Formula, Space group, System, Theory, Remark, Result
RhNiSi4, "R-3m, #166", -, DFT (LDA), -, V/N 13.7 Å³ per atom
LiLa2CuO2S2, P-4m2, -, r2SCAN shifted to the HSE06 gap, -, n∞ 2.31; high-frequency dielectric constant ε∞ 5.35; RI at 589 nm 2.41; optical anisotropy Δn in the long-wavelength limit 0.073; birefringence Δn at 589 nm 0.094; Abbe number Vd 17
BeGa2Te4, I-4, -, PET-OMat-S+D3(BJ) (machine-learned potential), -, K0 39 GPa
Ba2S3, "I4_1md, #109", -, r2SCAN+rVV10, -, DOS effective mass md* of the conduction band 4.3 m_0; conduction band effective density of states Nc at 300 K 2.2e+20 per cm³; ΔE to next CB 0.00 eV; effective mass of holes 1.3 m_0; hole density-of-states effective mass 4.3 m_0; effective density of states at the valence band edge at 300 K 2.3e+20 per cm³
FeRh2Se4, "Cm, #8", -, DFT-r2SCAN, -, B/G 2.31; longitudinal speed of sound 4.42 km s⁻¹; transverse speed of sound 2.31 km s⁻¹; average elastic wave velocity vm 2.59 km s⁻¹; characteristic Debye temperature Θ 292 K; amorphous limit of the lattice thermal conductivity 0.72 W/(m·K)
Ti2Ta2Nb5, "P-1, #2", -, DFT-r2SCAN, -, N(EF) with SOC 1.43 per eV per atom; SOC-corrected cohesive energy 6.21 eV/atom
PON, I41/a, -, "a learned potential, quasi-harmonic to first order, on a structure that the potential relaxed and DFT didn't", -, "direction-averaged linear CTE at 300 K (MLIP) 8.2 ×10⁻⁶ K⁻¹; Grüneisen parameter γ at 300 K (MLIP) 0.24; MLIP-predicted isochoric thermal pressure coefficient at 300 K 0.35 MPa/K; αa(300 K) from a machine-learned interatomic potential 2.0 ×10⁻⁶ K⁻¹; αb (300 K, MLIP) 2.0 ×10⁻⁶ K⁻¹; MLIP-predicted c-axis CTE at 300 K 20.8 ×10⁻⁶ K⁻¹"
Ag4SiO4, "P4_2/n, #86", "silver vacancy, Δμ from equilibrium with the host's decomposition products", r2SCAN with HSE06 band edges, further charges may be stable, "formation energy (charge 0, Fermi level at VBM) 1.46 eV; formation energy (charge -1, Fermi level at VBM) 1.96 eV"
Ta3Ga, "Cmcm, #63", -, DFT-r2SCAN, -, Fermi-level density of states 0.39 per eV per atom
BaPtF, "R-3m, #166", -, DFT-r2SCAN, -, EFG tensor eigenvalue Vzz for Ba -10.4 ×10²¹ V/m²; asymmetry parameter of the electric field gradient at Ba 0.00; magnitude of e²qQ/h at the Ba site 59.5 MHz; highest ν_NQR(Ba) 29.8 MHz; EFG tensor eigenvalue Vzz for F -1.02 ×10²¹ V/m²; asymmetry parameter of the electric field gradient at F 0.00
amorphous SiO2/largely crystalline HfO2 with an oxide layer of 50% Sm and 50% Sr, -, -, DFT-r2SCAN, a learned potential made the glass, Vth shift -0.923 V; additional thickness 2.667 Å; formation energy per cation from the crystalline oxide -0.697 eV
LaAg5, "P6/mmm, #191", -, DFT-r2SCAN, -, ε2^inter(3 eV) 5.2; ε2^inter(5 eV) 5.2
SiAsTe3, R-3, -, r2SCAN+rVV10, -, vibrational free energy F_vib at T = 50 K 26 meV per atom; vibrational free energy F_vib at T = 100 K 19 meV per atom; vibrational free energy F_vib at T = 200 K -8 meV per atom; vibrational free energy F_vib at T = 298 K -45 meV per atom; vibrational free energy F_vib at T = 600 K -203 meV per atom; vibrational free energy F_vib at T = 1000 K -472 meV per atom
Ti2GeH, I4/mcm, -, anisotropic Eliashberg theory in r2SCAN, -, "anisotropic Eliashberg Tc (r2SCAN, with any spin-orbit correction) 0.0 K"
SnGeSe4, P21/m, -, rev-vdW-DF2, -, electronic density of states near the Fermi level (within about 0.4 eV) 0.330 states/eV per atom
C2H5IN6PbS, "P2_1/c, #14", -, r2SCAN+rVV10, -, electron band mass 2.70 m_0
"P-4m2 InGaSb2(100) [zincblende (110)] on P-4m2 CdZnTe2(112) [zincblende (110)], fit 4", -, -, r2SCAN+rVV10 with dielectric-dependent hybrid r2SCAN band edges, not checked against measurements, valence band discontinuity ΔEv (positive if higher in the film) 0.93 eV; conduction band discontinuity ΔEc (positive if higher in the film) -0.82 eV
C4H4N6S2, "C2/c, #15", under 8 GPa pressure, r2SCAN+rVV10, doubtful, electron band mass 2.72 m_0
Fe2Te4O11, "P2_1/c, #14", -, r2SCAN+U, -, distance between the nearest tellurium and oxygen atoms 1.86 Å; distance between the nearest iron and oxygen atoms 1.87 Å
TiP2S6(100) slab, "Fdd2, #43", "terminated by half a plane of S, with S, P, 2 S, Ti, half a plane of S and S beneath, from the bulk band edges", DFT-HSE06, -, surface electron affinity 4.77 eV
Ca5Ag2In, "I4/mcm, #140", -, DFT-r2SCAN, -, reflectivity (450 nm) 68 %; reflectivity (550 nm) 68 %; reflectivity (633 nm) 69 %; reflectivity (650 nm) 69 %
K3Re2NCl10, "I4/mmm, #139", -, r2SCAN+rVV10, -, valence-band separation Ev1 − Ev2 within the VBM spin channel 0.00 eV
Fm-3m Cs2PbCl6(100) on C2/c GdNbO4(010), -, -, r2SCAN+rVV10, -, work of separation W_sep 0.253 J/m²; closest atomic contact across the interface 3.02 Å; interface dipole -1.17 eV
Sc2MgPd, "P4/mmm, #123", -, DFT-r2SCAN, -, "optical dielectric constant (real part, 633 nm) -3.2; imaginary dielectric function ε2(633 nm) 14"